Computed values

1. Sr2IrH5 (strontium iridium hydride) in No. 107: PBEsol volume of the conventional unit cell (16 atoms) 215.7 Å³, volume per atom 13.48 Å³
2. LaInGaH (lanthanum indium gallium hydride) in No. 187: r²SCAN volume of the conventional unit cell 80.28 Å³, number of formula units Z 1
3. CdHgSTe in P3m1: r²SCAN volume of the conventional unit cell 121.5 Å³, number of atoms in the cell 4
4. YPdP (yttrium palladium phosphide) in No. 187: LAK volume of the conventional unit cell 58.42 Å³, number of atoms in the cell 3
5. B2CSc in No. 55: r²SCAN volume of the conventional unit cell 148.8 Å³, number of atoms in the cell 16
6. ThCr2Si2-type As2BaCo2: r²SCAN volume of the conventional unit cell 197.9 Å³, number of formula units Z 2, volume per atom 19.79 Å³
7. LaCoAl in Pnma: r²SCAN volume of the conventional unit cell (Z = 4) 232.0 Å³
8. ordered Hf0.5Ti0.5O2 in No. 31: MACE-MPA-0 (machine-learned potential) volume of the conventional unit cell (12 atoms) 230.8 Å³